DFT results

lawrencite (FeCl2) (space group R-3m) was studied in r2SCANh, where its m_spin(Fe) equals 3.60 μB. As measured, it has an ordered moment of 4.4 μB (hexagonal, for Fe, neutron diffraction). Within HSE06, D03 Fe₃Ga is found to have a m_spin(Fe) of 3.24 μB. Experiment gives it an ordered moment of 2.18 μB (for Fe, 298 K, site D). Within RPBE, kagome Fe₃Sn₂ is found to have a m_spin(Fe) of 2.24 μB. Measurements on Fe3Sn2 (R-3m) find an ordered moment of 2.02 μB (rhombohedral, for Fe, 4.2 K).